Calculated properties

crystal, space group, method, result
Ac5Pu2S12, C2/m, r2SCAN+rVV10, hull distance 140 meV atom⁻¹; cohesive energy of the solid 5.53 eV atom⁻¹; density ρ 5.96 g/cm³; formation energy per atom including spin-orbit coupling -2.192 eV atom⁻¹
tetragonal PtCrSbO6, P42nm, r2SCAN+U, density ρ 7.91 g/cm³; energy above the convex hull of competing phases 0 meV atom⁻¹